Simulation summary

CrNi6Cu in P4/mmm
functional: r²SCAN
net magnetization: 0.00 Bohr magnetons per atom

Co2 In1 Mn1 in P4/mmm, #123
functional: r²SCAN
net magnetization: 0.00 Bohr magnetons per atom

Hf2 S2 Se4 V1 in P3̄m1, #164
functional: v2-sregTM
net magnetization: 0.12 Bohr magnetons per atom

P7 Pa1 Ru1 Si1 in P3̄, #147
functional: r²SCAN
net magnetization: 0.00 Bohr magnetons per atom